CdRbSb in No. 129 | r²SCAN+rVV10 | unit cell volume: 201.4 Å³ | number of formula units Z: 2 | volume per atom: 33.56 Å³
NiCoFe2Ge8 in No. 71 | SevenNet-0 (machine-learned potential) | unit cell volume (Z = 2): 410.9 Å³ | volume per atom: 17.12 Å³
AgCsC2 in No. 131 | GGA-PBEsol | unit cell volume (8 atoms): 235.6 Å³
Sc5As4Se in No. 71 | r²SCAN | volume of the conventional unit cell: 409.6 Å³ | number of formula units Z: 2
SiGe7 in No. 215 | GFN1-xTB (tight binding) | volume of the unit cell: 192.0 Å³ | number of formula units Z: 1
CoTi in No. 166 | GGA-PBE | conventional cell volume (hexagonal axes, 6 atoms): 81.08 Å³
zinc-blende InP in F-43m | HSE06+D3 | unit cell volume (Z = 4): 198.2 Å³ | volume per atom: 24.78 Å³
AlGa2Ru3 in No. 65 | r²SCAN | unit cell volume (Z = 2): 160.8 Å³